MnOs3Al2 [P-3m1] / DFT-r2SCAN / magnetic moment 0.00 μB/formula unit
chalcopyrite AGSe / HSEsol / magnetic moment 0.00 μB/formula unit
ZrPtSb [F-43m] / DFT-r2SCAN / net moment per formula unit 0.00 μB
Li4BeN2 [P63/mmc] / DFT-r2SCAN / total magnetic moment 0.00 μB per formula unit
MnPtS2 [R-3m] / PBEsol+SOC (remark: another spin order may be lower) / total magnetic moment 1.88 μB per formula unit
cubic zinc(II) cyanide [P-43m, no. 215] / DFT-r2SCAN / net magnetic moment 0.00 μB per formula unit
GdYO<sub>3</sub> [P3m1, no. 156] / DFT-PBEsol (remark: other calculations of this phase find no net moment) / total magnetic moment per formula unit 7.0 μB
MnSbS2Br [C2/m] / DFT-PBE (remark: other calculations of this phase find no net moment) / total magnetic moment 5.0 μB/formula unit